Formula & Symmetry & Case & Method & Bulk modulus [GPa] \\
\hline
hexagonal LiTi₂ & P6₃/mmc & - & PET-OMat-S (machine-learned potential) & 74 \\
cubic Mo₂WRu & Fm3̄m & - & PET-MAD-S 1.6 (machine-learned potential) & 208 \\
tetragonal SnH₂ & I4/mmm & - & DFT (PBEsol) & 49 \\
Ta5ReOs4 & R-3m & no spin & DFT (PBE) & 276 \\
cubic Al₄As₃P & P4̄3m & - & DFT (PBEsol) & 76 \\
trigonal SnCuNi & P3m1 & - & DFT (PBEsol) & 111 \\
hexagonal CdAuMg & P6̄2m & - & r2SCAN meta-GGA & 76 \\
trigonal ZnBeSe₂ & P3m1 & - & DFT (PBEsol) & 71 \\
tetragonal CdZnTe₂ & P4̄m2 & - & DFT-LDA & 50 \\
Li2MgIn & Fm-3m & - & r2SCAN meta-GGA & 33 \\
tetragonal GaRuLa & P4/nmm & - & r2SCAN meta-GGA & 63 \\
rhombohedral MgLiF₃ & R3c & - & r2SCAN meta-GGA & 83 \\
Cu3Au-type Ir₃Ta & - & - & PET-OMAD-S (machine-learned potential) & 323 \\
tetragonal Mo₂Ta & I4/mmm & - & r2SCAN meta-GGA & 253 \\
cubic strontium iodide & Fm3̄m & - & DFT (PBEsol) & 25 \\
orthorhombic Al₂In₄B₂Sb₇As & Amm2 & - & MACE-MPA-0 (machine-learned potential) & 51 \\